First-principles data

Q: What does r2SCAN+rVV10 give for Er2OsCd (P4/mmm)?
A: The unit-cell volume (4 atoms) is 86.88 Å³.

Q: What does r2SCAN+rVV10 give for Mg3Sb2As4 (P-3m1)?
A: The unit cell volume is 1683 Å³ and the number of atoms in the cell is 72.

Task: estimate the PBE result for Hf2Ta3WC6 (Cm).
Answer: unit cell volume (24 atoms) 275.2 Å³ and volume per atom 11.47 Å³

Task: estimate the LDA result for PdFePtNi (Pmmm).
Answer: unit cell volume 50.84 Å³ and number of atoms in the cell 4

Task: estimate the PBE result for Ti2NBr (P-6m2).
Answer: unit cell volume (Z = 1) 55.01 Å³ and volume per atom 13.75 Å³

Task: estimate the PET-OMat-S (machine-learned potential) result for SiNiGe (Pnma).
Answer: unit cell volume (Z = 4) 175.0 Å³ and volume per atom 14.58 Å³

Task: estimate the PBE0 result for TlVO2F2 (P2_1).
Answer: volume of the conventional unit cell (Z = 2) 204.7 Å³ and volume per atom 17.06 Å³

Q: What does r²SCAN give for Li4PdCd3 (I4/mmm)?
A: The cell volume is 261.3 Å³, the number of formula units Z is 2 and the volume per atom is 16.33 Å³.

Q: What does r²SCAN give for Gd2B5 (P21/c)?
A: The conventional cell volume is 358.1 Å³ and the number of atoms in the cell is 28.

Q: What does PBE give for alpha-GeTe?
A: The conventional cell volume (hexagonal axes) is 169.0 Å³ and the number of atoms in the cell is 6.

Q: What does PBEsol give for Mn2CuAs2O8 (P-1)?
A: The unit cell volume is 162.2 Å³, the number of formula units Z is 1 and the volume per atom is 12.48 Å³.

Task: estimate the r²SCAN result for Mg3Fe9Cr4O24 (P1).
Answer: unit-cell volume 413.6 Å³, number of atoms in the cell 40 and volume per atom 10.34 Å³

Q: What does PBEsol give for Ca2Cu3Al (P6_3/mmc)?
A: The cell volume V is 211.1 Å³ and the number of atoms in the cell is 12.

Task: estimate the r²SCAN result for CsLu2CuS4 (Cmcm).
Answer: unit-cell volume 744.3 Å³ and number of atoms in the cell 32

Q: What does r²SCAN give for Zr2SnB2 (R-3m)?
A: The unit cell volume (hexagonal axes) is 228.3 Å³ and the number of atoms in the cell is 15.

Task: estimate the r²SCAN result for VNi4Al3 (P4/mmm).
Answer: unit cell volume (Z = 1) 94.96 Å³

Q: What does revTPSS give for Rb2BaMgSb2 (P-4m2)?
A: The conventional cell volume (Z = 1) is 254.0 Å³ and the volume per atom is 42.34 Å³.

Q: What does PBEsol+D3(BJ) give for CsHg2InTe4 (I222) (remark: doubtful: it relaxed to a cell whose proportions differ from the given one's by over 8%)?
A: The cell volume (Z = 2) is 555.6 Å³.

Q: What does r2SCAN+rVV10 give for SrLa2Bi3 (P-3m1)?
A: The conventional cell volume (6 atoms) is 223.9 Å³ and the volume per atom is 37.31 Å³.

Task: estimate the r2SCAN0 result for Al6N5Sb (R3).
Answer: unit-cell volume (hexagonal axes) 447.0 Å³ and number of formula units Z 3

Task: estimate the rev-vdW-DF2 result for NbCl3 (P-62m).
Answer: unit cell volume 198.5 Å³ and number of formula units Z 2

Q: What does PBEsol give for WMoGe4 (Cmmm)?
A: The cell volume V is 178.5 Å³ and the number of formula units Z is 2.

Q: What does PET-MAD-S 1.6 (machine-learned potential) give for HfZrSi2O8 (I-4)?
A: The unit cell volume (24 atoms) is 234.6 Å³ and the volume per atom is 9.773 Å³.

Q: What does r²SCAN give for Zr2RhAu (P4/mmm)?
A: The unit cell volume is 74.76 Å³ and the number of atoms in the cell is 4.

Task: estimate the r2SCAN+rVV10 result for Rb2NaTlBr6 (P2_1/c).
Answer: unit cell volume 662.0 Å³, number of formula units Z 2 and volume per atom 33.10 Å³

Task: estimate the MS0 result for LiAuS2 (C2/m).
Answer: volume of the conventional unit cell (Z = 2) 154.2 Å³

Task: estimate the PET-MAD-S 1.6+D3(BJ) (machine-learned potential) result for HgGaBr4 (P-1).
Answer: cell volume (12 atoms) 374.0 Å³

Task: estimate the SevenNet-l3i5 (machine-learned potential) result for ScGaN2 (Imma).
Answer: cell volume V 344.6 Å³ and number of formula units Z 8

Q: What does PBEsol give for CoAl2 (I4/mmm)?
A: The unit cell volume (Z = 2) is 75.14 Å³ and the volume per atom is 12.52 Å³.

Q: What does PBE give for corundum-type Ti2O3 (R-3c)?
A: The unit-cell volume (hexagonal axes) is 315.6 Å³ and the number of atoms in the cell is 30.

Q: What does r²SCAN give for LuYPd4Ag4 (Amm2)?
A: The unit cell volume is 351.2 Å³ and the number of atoms in the cell is 20.

Q: What does r²SCAN give for HfGeO4 (P21212)?
A: The volume of the unit cell is 128.2 Å³ and the number of formula units Z is 2.